Crystal	Symmetry	Functional	Range-separation parameter μ [Å⁻¹]
Mg₂CdZn₂Te₅	No. 119	a fit to the RPA's screening (on r²SCAN's bands)	1.13